DFT results

[DFT (r2SCAN)] CuSi4P3 in #25: net moment m per formula unit = 0.00 μ_B
[DFT (r2SCAN)] Au4MnTe4 in I-42m (remark: another spin order may be lower): net moment m per formula unit = 4.05 μ_B
[hybrid DFT (HSE06)] titanium vanadium ruthenium oxide (TiV2RuO6) in #146 (remark: another spin order may be lower): net moment m per formula unit = 4.0 μ_B
[DFT (r2SCAN)] Pu5AsS4 in I4/m: net moment m per formula unit = 28.04 μ_B
[r²SCAN+U+rVV10] lutetium tungsten oxide (LuWO4) in #13: net moment m per formula unit = 0.00 μ_B
[DFT (r2SCAN)] titanium aluminum carbide (Ti6AlC4) in #63: net moment m per formula unit = 0.00 μ_B
[DFT (r2SCAN)] AgVTeO6 in #163: net moment m per formula unit = 0.00 μ_B
[DFT (PBEsol)] Sr2Ag2CoO2S2 in I4/mmm (remark: another spin order may be lower): net moment m per formula unit = 2.22 μ_B
[r²SCAN+U+rVV10] CuNb2O6 in P21/c: net moment m per formula unit = 0.00 μ_B
[r²SCANh] L21 Ni2VSn (remark: in its own antiferromagnetic order): net moment m per formula unit = 0.00 μ_B
[HSE12s] intermetallic MnIr2Al4 in #166: net moment m per formula unit = 3.62 μ_B
[DFT (r2SCAN)] intermetallic Ni2Rh13 in #2: net moment m per formula unit = 12.05 μ_B
[r²SCAN+D3] MgF2·4H2O in #14: net moment m per formula unit = 0.00 μ_B
[DFT (r2SCAN)] Cu2CdGeTeS3 in Cm: net moment m per formula unit = 0.00 μ_B
[r²SCAN+rVV10] KHCl2 in #58: net moment m per formula unit = 0.00 μ_B
[WC] intermetallic HfZrRuCo in #216 (remark: another spin order may be lower): net moment m per formula unit = 0.93 μ_B